Simulation summary

Task: estimate the r2SCAN+rVV10 with HSE06 band edges result for interstitial S in Sb8Se3S9 (space group P-1) (in the growth that favours it most) (remark: further charges may be stable).
Answer: formation energy with Fermi level in mid gap 0.84 eV

Q: What does r2SCAN with HSE06 band edges give for an Al vacancy in Al2Ge2O7 (space group C2/c) (in the growth regime where the defect forms most readily) (remark: further charges may be stable)?
A: The formation energy with Fermi level in mid gap is 5.34 eV.

Q: What does r2SCAN with HSE06 band edges give for an Ag antisite on the Hg site in AgHg2GaS4 (space group I-42m) (in the growth regime where the defect forms most readily)?
A: The formation energy with Fermi level in mid gap is 0.38 eV.

Task: estimate the r2SCAN with HSE06 band edges result for Se vacancy in Sc2Se3 (space group C2/m) (site 4i at 0.26 0 0.75, in the growth that favours it most) (remark: further charges may be stable).
Answer: formation energy with Fermi level in mid gap 0.86 eV

Q: What does r2SCAN+rVV10 with HSE06 band edges give for the Li interstitial in PNF2 (space group Cmc2_1) (in the growth regime where the defect forms most readily) (remark: further charges may be stable)?
A: The formation energy with Fermi level in mid gap is 2.79 eV.

Q: What does r2SCAN with HSE06 band edges give for a Sr antisite on the Bi site in Sr4Bi2O9 (space group P2_1/c) (Wyckoff position 2b (0.5, 0, 0), chemical potentials fixed by the host's decomposition products) (remark: further charges may be stable)?
A: The formation energy with Fermi level in mid gap is 3.37 eV.

Task: estimate the r2SCAN with HSE06 band edges result for a Ge dopant on an As site in orthorhombic arsenic pentoxide (4a site at x = 0.12, y = 0.65, z = 0.9, in equilibrium with the competing phases the host would decompose into).
Answer: formation energy with Fermi level in mid gap 1.47 eV

Task: estimate the r2SCAN with HSE06 band edges result for an Y dopant on a Ga site in indium gallium zinc oxide (space group R3m) (in the growth regime where the defect forms most readily).
Answer: formation energy with Fermi level in mid gap 1.20 eV

Task: estimate the r2SCAN with HSE06 band edges result for O vacancy in Ca2V2O7 (space group C2/m) (site 2c at 0 0 0.5, in the growth that favours it most) (remark: further charges may be stable).
Answer: formation energy with Fermi level in mid gap -0.81 eV

Q: What does r2SCAN with HSE06 band edges give for Mg on Ga's site in CdGa4P4S (space group R3m) (site 3a at 0 0 0.59, in the growth that favours it most)?
A: The formation energy with Fermi level in mid gap is 0.47 eV.

Task: estimate the r2SCAN+rVV10 with HSE06 band edges result for a La self-interstitial in LaMg3Bi3 (space group R-3) (in the growth regime where the defect forms most readily).
Answer: formation energy with Fermi level in mid gap 0.15 eV

Task: estimate the r2SCAN+rVV10 with HSE06 band edges result for a Si self-interstitial in Ge2SiS4 (space group P2_1/c) (in the growth regime where the defect forms most readily) (remark: further charges may be stable).
Answer: formation energy with Fermi level in mid gap 2.53 eV

Task: estimate the r2SCAN with HSE06 band edges result for Se vacancy in CdZn7Se8 (space group F-43m) (site 16e at 0.87 0.87 0.87, in the growth that favours it most) (remark: further charges may be stable).
Answer: formation energy with Fermi level in mid gap 1.55 eV

Task: estimate the r2SCAN with HSE06 band edges result for interstitial O in Cu2MgO4 (space group I41/a) (in equilibrium with the phases into which the crystal would decompose).
Answer: formation energy with Fermi level in mid gap 2.13 eV

Task: estimate the r2SCAN+rVV10 with HSE06 band edges result for a Cs vacancy in Cs2CdSn3Se8 (space group P2_12_12_1) (at (0.25, 0.88, 0.05) on Wyckoff site 4a, growth optimized to form this defect) (remark: further charges may be stable).
Answer: formation energy with Fermi level in mid gap 0.93 eV

Q: What does r2SCAN+rVV10 with HSE06 band edges give for In on Ag's site in Ag2In2Se3S (space group C2) (in the growth that favours it most) (remark: further charges may be stable)?
A: The formation energy with Fermi level in mid gap is 0.66 eV.

Q: What does r2SCAN with HSE06 band edges give for an In dopant on a Si site in MgSi2B12 (space group Pnma) (4c site (0.08, 0.25, 0.87), most favorable growth conditions for this defect) (remark: further charges may be stable)?
A: The formation energy with Fermi level in mid gap is 3.10 eV.

Task: estimate the r2SCAN+rVV10 with HSE06 band edges result for P on S's site in AsS (space group Pbcn) (site 8d at 0.12 0.07 0.67, in the growth that favours it most) (remark: further charges may be stable).
Answer: formation energy with Fermi level in mid gap 0.76 eV

Task: estimate the r2SCAN+rVV10 with HSE06 band edges result for a Rh dopant on a Ge site in alpha-germanium telluride (space group R3m) (in the growth regime where the defect forms most readily) (remark: further charges may be stable).
Answer: formation energy with Fermi level in mid gap 1.50 eV

Task: estimate the r2SCAN with HSE06 band edges result for Mg on Y's site in Y4Hf3O12 (space group P-1) (site 2i at 0.11 0.13 0.4, in the growth that favours it most).
Answer: formation energy with Fermi level in mid gap 0.11 eV

Task: estimate the r2SCAN+rVV10 with HSE06 band edges result for Te vacancy in ZnIn2TeSe3 (space group P1) (in the growth that favours it most).
Answer: formation energy with Fermi level in mid gap 1.55 eV

Task: estimate the r2SCAN+rVV10 with HSE06 band edges result for a Bi antisite on the S site in emplectite (BiCuS2) (4c site (0.14, 0.25, 0.4), most favorable growth conditions for this defect) (remark: further charges may be stable).
Answer: formation energy with Fermi level in mid gap 1.59 eV

Q: What does r2SCAN+rVV10 with HSE06 band edges give for a Te vacancy in Ag2ZnSiTe4 (space group I-4) (in the growth regime where the defect forms most readily) (remark: further charges may be stable)?
A: The formation energy with Fermi level in mid gap is 2.10 eV.

Q: What does r2SCAN with HSE06 band edges give for interstitial H in Na2Te2O5 (space group C2/c) (in the growth that favours it most) (remark: further charges may be stable)?
A: The formation energy with Fermi level in mid gap is 0.85 eV.

Q: What does r2SCAN with HSE06 band edges give for a S vacancy in Cu2HgIn2S5 (space group Cm) (at (0.5, 0, 0.79) on Wyckoff site 2a, growth optimized to form this defect)?
A: The formation energy with Fermi level in mid gap is 1.13 eV.

Q: What does r2SCAN with HSE06 band edges give for La on Sr's site in Sr2TaN3 (space group Cmc21) (in the growth that favours it most) (remark: further charges may be stable)?
A: The formation energy with Fermi level in mid gap is -0.68 eV.

Q: What does r2SCAN+rVV10 with HSE06 band edges give for a Co dopant on a Mg site in MgAl2Se4 (space group R-3m) (in the growth regime where the defect forms most readily)?
A: The formation energy with Fermi level in mid gap is 0.28 eV.

Task: estimate the r2SCAN with HSE06 band edges result for an Ir vacancy in skutterudite Ge3Ir2S3 (18f site at (0.0, 0.5, 0.75), most favorable growth conditions for the defect) (remark: further charges may be stable).
Answer: formation energy with Fermi level in mid gap 2.08 eV

Q: What does r2SCAN+rVV10 with HSE06 band edges give for a C vacancy in C13H8AgF3N2O3S2 (space group P-1) (2i, frac. coords. 0.47 0.74 0.23, atomic μ fixed by the host's decomposition phases)?
A: The formation energy with Fermi level in mid gap is 0.57 eV.

Q: What does r2SCAN+rVV10 with HSE06 band edges give for a Fe dopant on a Cd site in HgCdTe2 (space group P-4m2) (in the growth regime where the defect forms most readily)?
A: The formation energy with Fermi level in mid gap is 0.39 eV.

Q: What does r2SCAN with HSE06 band edges give for an Al antisite on the S site in BaAl4S7 (space group Pmn2_1) (4b (0.25 0.17 0.03), allowed μ_i giving the lowest defect E_form) (remark: further charges may be stable)?
A: The formation energy with Fermi level in mid gap is 2.80 eV.

Task: estimate the r2SCAN+rVV10 with HSE06 band edges result for a Cl dopant on a S site in Mg2TeS (space group P3m1) (in the growth regime where the defect forms most readily) (remark: further charges may be stable).
Answer: formation energy with Fermi level in mid gap 0.09 eV